Computed values

- Tl3SmY2Se6 (C2/m, No. 12): r2SCAN+rVV10 average QTAIM charge of Tl 0.58 e, average QTAIM charge of Sm 1.86 e, average QTAIM charge of Y 1.95 e, average QTAIM charge of Se -1.25 e
- Li3CeSc2Se6 (C2/m, No. 12): r2SCAN average QTAIM charge of Li 0.91 e, average QTAIM charge of Ce 1.78 e, average QTAIM charge of Sc 1.82 e, average QTAIM charge of Se -1.36 e
- Ba2PdPtAu6 (C2/m, No. 12): r2SCAN average QTAIM charge of Ba 1.45 e, average QTAIM charge of Pd -0.21 e, average QTAIM charge of Pt -0.44 e, average QTAIM charge of Au -0.37 e
- Rb3CuO2 (P2_1/c, No. 14): r2SCAN average QTAIM charge of Rb 0.78 e, average QTAIM charge of Cu 0.34 e, average QTAIM charge of O -1.34 e
- SrCaPt2Ga4 (Amm2): r2SCAN average QTAIM charge of Sr 1.37 e, average QTAIM charge of Ca 1.41 e, average QTAIM charge of Pt -1.57 e, average QTAIM charge of Ga 0.09 e
- ordered Ba0.25Sr0.25Ca0.5S (Imma, No. 74): r2SCAN+rVV10 average QTAIM charge of Ba 1.42 e, average QTAIM charge of Sr 1.52 e, average QTAIM charge of Ca 1.53 e, average QTAIM charge of S -1.50 e
- Ag2HgGeTe4 (I-42m, No. 121): r2SCAN+rVV10 average QTAIM charge of Ag 0.12 e, average QTAIM charge of Hg 0.19 e, average QTAIM charge of Ge 0.47 e, average QTAIM charge of Te -0.22 e
- CsBa2SnS4Cl (I4/mcm, No. 140): r2SCAN+rVV10 average QTAIM charge of Cs 0.82 e, average QTAIM charge of Ba 1.52 e, average QTAIM charge of Sn 1.60 e, average QTAIM charge of S -1.16 e, average QTAIM charge of Cl -0.83 e
- ScHf2Al9 (P4/mmm): r2SCAN average QTAIM charge of Sc 1.25 e, average QTAIM charge of Hf 0.69 e, average QTAIM charge of Al -0.29 e
- C12H19NO4 (P2_1, No. 4): r2SCAN+rVV10 average QTAIM charge of C 0.25 e, average QTAIM charge of H 0.16 e, average QTAIM charge of O -1.24 e, average QTAIM charge of N -1.14 e
- BaLaMn2O5 (P4/mmm, No. 123): r2SCAN+U average QTAIM charge of Ba 1.57 e, average QTAIM charge of La 2.11 e, average QTAIM charge of Mn 1.57 e, average QTAIM charge of O -1.36 e
- Pb2Cu(BO3)2 (P2_1/c, No. 14): r2SCAN+U average QTAIM charge of Pb 1.44 e, average QTAIM charge of Cu 1.21 e, average QTAIM charge of B 2.40 e, average QTAIM charge of O -1.48 e
- Pd3CuAu2 (Cmmm, No. 65): r2SCAN average QTAIM charge of Pd -0.03 e, average QTAIM charge of Cu 0.32 e, average QTAIM charge of Au -0.11 e
- Sc2MgMo (Pmmm, No. 47): r2SCAN average QTAIM charge of Sc 1.21 e, average QTAIM charge of Mg -0.02 e, average QTAIM charge of Mo -2.41 e
- ordered Cs1.5RbK0.5As (P3m1, No. 156): r2SCAN+rVV10 average QTAIM charge of Cs 0.61 e, average QTAIM charge of Rb 0.66 e, average QTAIM charge of K 0.72 e, average QTAIM charge of As -1.93 e
- PrCd3P3 (P6_3/mmc, No. 194): r2SCAN average QTAIM charge of Pr 1.77 e, average QTAIM charge of Cd 0.61 e, average QTAIM charge of P -1.20 e